Computed values

FeCl2, sheet, two layers, parallel, Cl over Fe; r2SCAN+rVV10; unit-cell parameter a: 3.496 Å; mean NN distance: 2.451 Å; vertical distance between the top and bottom atoms: 8.650 Å; center-to-center interlayer distance: 5.868 Å
YZrCu (C2/m); r2SCAN; Y 4d electron count per atom (filled states): 2.2; band center ε_4d − EF of occupied Y states: -1.67 eV; Zr 4d electron count per atom (filled states): 3.2; band center ε_4d − EF of occupied Zr states: -1.25 eV; Cu 3d electron count per atom (filled states): 9.7; band center ε_3d − EF of occupied Cu states: -3.41 eV
a-Y2O3-ZrO2-Al2O3 (molar ratio 44:40:16); r2SCAN (remark: a learned potential made the glass); zero-frequency dielectric constant: 17.241
ordered AgIn0.5Ga0.5Te2 (I-4), holes; HSE06 with spin–orbit coupling; Seebeck coefficient (1e+18 cm⁻³ doping, 300 K): 414 μV/K; Seebeck coefficient (1e+19 cm⁻³ doping, 300 K): 236 μV/K; Seebeck coefficient (1e+20 cm⁻³ doping, 300 K): 98 μV/K; Seebeck coefficient (1e+21 cm⁻³ doping, 300 K): 28 μV/K
Co2Ti10N5I3 (P-4m2); PBEsol (remark: the magnetic order is undecided); highest magnetic moment on any atom: 1.52 Bohr magnetons; μ0M: 0.07 T; unsigned degree of spin polarisation at EF: 28 %; energy of the lowest non-ferromagnetic order relative to the ferromagnetic state: -1 meV per magnetic atom
In5As3S3 (Pmm2), at 600 K; r2SCAN+rVV10; lattice contribution to the thermal conductivity: 1.7 W/m·K; isotopically pure lattice thermal conductivity: 1.7 W/m·K; lattice contribution to the thermal conductivity with 100 nm grains: 1.2 W/m·K; lattice component of thermal diffusivity: 1.2 mm²/s; volumetric heat capacity at constant volume: 1.45 MJ/(m³ K); Cv-weighted anharmonic phonon linewidth as % of frequency: 5.4
Cs2OsCl6 (Fm-3m), neutral Os vacancy, 36-atom cell; PBEsol; density of states N(E) averaged over approximately EF ± 0.4 eV: 0.702 states/eV per atom; near-EF spin polarization: -9.83 %; M_tot per cell: 7.893 Bohr magnetons; largest single-site spin moment (m_max): 1.857 Bohr magnetons
PdNi2P, (010) film, about 8 Å thick (on the ordered crystal's own axes), with Li for the outermost Pd; OFR2; density of states N(E) averaged over approximately EF ± 0.2 eV: 0.475 states/eV per atom
Ti3Zn2Al2 (Cmmm); PBEsol; calculated bandgap: 0.00 eV
Cd3Te2Se(010) slab (Cc), Cd2TeSe termination above Cd; r2SCAN+rVV10; calculated band gap at the surface: 1.05 eV
Rb2LuGaBr5Cl (P1); HSE06; mean atomic volume: 36.5 Å^3/atom
Cu4AuZn5 (P4/mmm); r2SCAN; ε2 at 3 eV excluding the intraband (Drude) term: 12; ε2 at 5 eV excluding the intraband (Drude) term: 4.8
HgCdTeS (R3m), electrons; r2SCAN with spin–orbit coupling (remark: The undoped crystal's own electrons and holes change the coefficient by 10 μV/K or more up to 10¹⁹ per cm³ at 300 K, up to 10¹⁹ at 600 K and up to 10¹⁹ at 900 K, and the second set's often at heavier doping and lower temperature too. Those values hang on the gap, and on giving electrons and holes the same relaxation time. r2SCAN can close a real gap. HSE06 gives these bands a gap of 0.04 eV); maximum S²σ/τ at 300 K for abs(S) ≥ 100 μV/K: 1.8 ×10¹⁰ W/(m K² s)
BaRuVO6 (P312); HSE06; calculated lowest direct bandgap: 2.29 eV
BiAsO4 (I4_1/a), at 600 K; r2SCAN; lattice thermal conductivity κL in the a direction: 1.6 W/m·K; lattice thermal conductivity along the b axis: 1.6 W/m·K; lattice thermal conductivity along the c axis: 1.2 W/m·K
Ag2SiSe3(010) slab (P2_1/c), 3.4 Å film; PET-OMat-S (machine-learned potential); surface formation energy: 0.18 J m⁻²
Pd2Se (Pnma); r2SCAN; mean atomic volume: 16.6 Å^3/atom
Y4CoSe3 (P2/c); r2SCAN; bulk modulus B0: 69 GPa
YMg4Au5 (P4/mmm); r2SCAN; shortest Mg–Au bond length: 2.84 Å; shortest Y–Au bond length: 3.06 Å
Cu3POSe3 (Cm), self-trapped hole; r2SCAN (remark: no self-trapped carrier was found); trapping energy: 0.00 eV
Hg2SnSe4 (I-4), electrons; HSE06 with spin–orbit coupling; Seebeck coefficient (1e+18 cm⁻³ doping, 900 K): -357 μV/K; Seebeck coefficient (1e+19 cm⁻³ doping, 900 K): -178 μV/K; Seebeck coefficient (1e+20 cm⁻³ doping, 900 K): -65 μV/K
SrMo2O4 (P-1); HSE06; mean atomic volume: 12.8 Å^3/atom
LiMnUSe4 (Imma); r2SCAN+rVV10; electric field gradient Vzz at Li: -0.07 ×10²¹ V/m²; electric field gradient asymmetry η at the lithium nucleus: 0.27; Li NQCC (absolute value): 0.072 MHz; maximum lithium nuclear quadrupole resonance (NQR) frequency: 0.037 MHz; electric field gradient Vzz at Mn: 1.13 ×10²¹ V/m²; electric field gradient asymmetry η at the manganese nucleus: 0.77
NbBS (R-3m); r2SCAN+rVV10 (remark: metallic, and in good metals electrons carry most of the heat); B/G ratio: 1.58; longitudinal speed of sound: 5.35 km/s; transverse sound velocity: 3.13 km/s; average elastic wave velocity vm: 3.47 km/s; T_Debye: 428 K; κ_min: 1.1 W/m·K